First-principles data

| Crystal | Space group | Method | Total moment μ_tot [μB per formula unit] |
|---|---|---|---|
| Mg₃Se₂S | P6₃/mmc, No. 194 | r²SCAN+rVV10 | 0.00 |